Computed values

Calculations on V6CoIr5 [C2/m] with r2SCAN yield a density of states at the Fermi energy including spin-orbit interaction of 0.52 per eV per atom and an atomisation energy per atom including spin-orbit effects of 5.86 eV/atom.
With r2SCAN, we obtain for ximengite (bismuth phosphate) a net magnetic moment μ of 0.00 Bohr magnetons per atom.
With HSE06, we obtain for As on Si's site next to vanadium (V, which isn't a vacancy) on Si's site in 4H-SiC [P63mc] (remark: shallow levels aren't counted) a highest stable charge state of 2 e and a lower limit of the stable charge-state range of 0 e.
With r2SCAN, we obtain for Ba2Au6ZnGa [R-3m] a ρ × λ (worst axis) of 28.8 ×10⁻¹⁶ Ω m².
With r2SCAN, we obtain for FePd3Au [C2/c] a Fe magnetic moment of 3.53 μB and an Au magnetic moment of 0.05 μB.
With r2SCAN, we obtain for CaEu2V2O8 [R-3m] a depth of the other spin channel's band edge below the valence band maximum of 3.67 eV and an absolute difference between majority- and minority-spin CBM energies of 0.28 eV.
With r2SCAN+rVV10, we obtain for RbHg2UCl6 [P-3m1] a net magnetic moment μ of 0.00 Bohr magnetons per atom.
Calculations on Imma Ca3GeO(121) on Fd-3m Ge(110) with r2SCAN+rVV10 yield a work of separation per unit area of 1.71 J m⁻² and a shortest distance across the interface of 2.33 angstrom.
With r2SCAN, we obtain for delafossite CuTaN2 [R-3m] a ratio of bulk modulus to shear modulus of 3.28, a longitudinal sound velocity vL of 5.81 km/s, a vt of 2.71 km/s, a Debye velocity of 3.05 km/s, a Debye temp. of 393 K and a minimum lattice thermal conductivity κ_min of 1.2 W/mK.
With r2SCAN, we obtain for Cu4PtO5 [P2/m] (at 600 K) a percentage ratio of third-order to harmonic forces under classical thermal sampling of 23 and a four-phonon percentage of the total scattering rate of heat-carrying phonons of 14.
With r2SCAN, we obtain for MoNi5Pt6 [Cmmm] a magnitude of the spin contribution to the molybdenum magnetic moment in the presence of SOC of 0.17 μB, a magnitude of the spin contribution to the platinum magnetic moment in the presence of SOC of 0.17 μB and a total spin magnetic moment with spin-orbit coupling of 3.99 μB per formula unit.
With r2SCAN, we obtain for BaMg6Sn2 [P4/mmm] an avg. Bader charge (Ba) of 1.25 e, an avg. Bader charge (Mg) of 0.54 e and an avg. Bader charge (Sn) of -2.24 e.
Calculations on K2In2Te3 [C2/m] with r2SCAN+rVV10 shifted to the HSE06 gap yield a n (E ∥ a, λ = 589 nm) of 2.96, a refractive index nb at 589 nm of 2.96 and a n(589 nm, E ⊥ ab) of 3.00.
With r2SCAN, we obtain for Ti2MoC2(010) [C2/m] (top layer Ti2MoC2, then Ti2MoC2) a workfunction of 3.94 eV.
With the RPA on formation and cohesion (on r2SCAN's orbitals), we obtain for Sc2BiTe [P6_3/mmc] a ΔEf^RPA of -1.06 eV/atom and a cohesive energy E_coh from ACFDT-RPA of 4.21 eV/atom.
Calculations on PbTe(110) deposited on GaP(110) with r2SCAN+rVV10 yield a work of separation per unit area of 0.55 J m⁻², a shortest distance across the interface of 2.69 angstrom and an interface dipole of -0.85 eV.